Simulation summary

| Crystal | Space group | Functional | States at the Fermi level [per eV per atom] |
|---|---|---|---|
| Pd13Ga5 intermetallic | C2/m | r²SCAN | 0.24 |
| Fe2RhCu intermetallic | Cmmm | r²SCAN | 0.56 |
| La3Mg2Zn9 | Immm | r²SCAN | 0.60 |
| BaPd2SnS4 (barium palladium tin sulfide) | I-42m | r²SCAN | 0.22 |
| 6H-perovskite Ba3LuIr2O9 | - | r²SCAN | 0.28 |
| Sc5MgAl6 intermetallic | Immm | r²SCAN | 0.41 |
| U4Tc7Si6 (uranium technetium silicide) | Im-3m | r²SCAN | 0.49 |
| PtZnSi (platinum zinc silicide) | Pnma | r²SCAN | 0.21 |